{"compound": "tetragonal Li10Sc3TeBr17", "space_group": "I-4c2", "method": "r2SCAN, harmonic", "zero-point energy by r2SCAN [meV per atom]": 26.3, "vibrational entropy at 298 K by r2SCAN [J/(mol K)]": 1228}